formula, functional, remark, n(1550 nm)
amorphous Ge8In5Te69Se18, r2SCAN with HSE06's shift, -, 4.274
"a-Te-Se-Ge-Sb (27 at.% Se, 12 at.% Ge and 11 at.% Sb, balance Te)", r2SCAN with HSE06's shift, a learned potential made the glass, 3.883
amorphous Ge7S85Te8, r2SCAN with HSE06's shift, a learned potential made the glass, 2.202
amorphous Ge21Sb13Te66, r2SCAN with HSE06's shift, a learned potential made the glass, 4.676